Computed values

| Crystal | Symmetry | System | Functional | Remark | Result |
|---|---|---|---|---|---|
| Nb2MoO8 | Cmm2 | - | PBEsol | - | atomic volume 13.8 Å³ per atom |
| Ba3TiZr2O9 | P-3m1 | - | LAK | doubtful: it includes the strain energy of another functional's geometry | heat of formation -3.59 eV per atom |
| Ag₂CdSnTe₄ | I-42m, No. 121 | [001] axis strained uniaxially by +2% | MGGAC | - | median optical transition energy E_med 4.347 eV |
| SrPd2Al | P63/mmc | - | r2SCAN | - | ε1 at 633 nm -5.1; imaginary part of the dielectric function at 633 nm 4.5 |
| Pb5CdS6 | C2/m | - | HISS | - | calculated E_gap 1.52 eV |
| MgSO₃ | Pnma, No. 62 | - | r2SCAN | - | effective hole mass along the crystallographic c axis 2.7 m_e; effective mass of holes in the b direction 20 m_e |
| VIn₂AlO₆ | R3, No. 146 | Co_{V}, substituted fraction x = 1/4 | PBEsol | - | electronic DOS in a window of about ±0.4 eV centered on the Fermi energy 0.349 states/eV per atom; spin polarization near the Fermi level 58.36 %; total spin moment per cell 7.984 μB; maximum local spin moment 2.493 μB |
| zinc-blende ZnS | F-43m | Sb on S's site, in the growth that favours it most | r2SCAN with HSE06 band edges | - | formation energy (charge +3, Fermi level at VBM) 0.93 eV; formation energy (charge +2, Fermi level at VBM) 0.57 eV; formation energy (charge +1, Fermi level at VBM) 0.85 eV; formation energy (charge 0, Fermi level at VBM) 1.75 eV; formation energy (charge -1, Fermi level at VBM) 3.38 eV |
| CsRbAgP | Ama2, No. 40 | - | HSE06 | - | bulk modulus B 19 GPa |
| Nb₅Pd₄Au | P4/mmm, No. 123 | - | r2SCAN | - | DOS(EF) (with SOC) 0.72 per eV per atom |
| Ca₂Mg₂Zn | C2/c, No. 15 | - | r2SCAN | - | atomic volume 27.4 Å³ per atom |
| Ca2PdGe3 | P6/mmm | - | r2SCAN | - | ε1 at 633 nm 10; imaginary part of the dielectric function at 633 nm 12 |